DFT results

Zr2TiS2Se4 (C2/m) was studied in rVV10, where its unit cell volume equals 431.6 Å³ and its number of formula units Z equals 2.

Within PET-OMat (a learned potential that was trained on PBE), at its own relaxed structure and not DFT's, Heusler Co2FeGe is found to have a unit cell volume (16 atoms) of 188.6 Å³ and a volume per atom of 11.79 Å³.

Within DFT (r2SCAN), CaHfN2 (R-3m, no. 166) is found to have a conventional cell volume (hexagonal axes, Z = 3) of 155.9 Å³.

Within PBE+U, K2Ni3ZrF12 (R-3m, no. 166) is found to have a unit cell volume (hexagonal axes, Z = 3) of 895.9 Å³.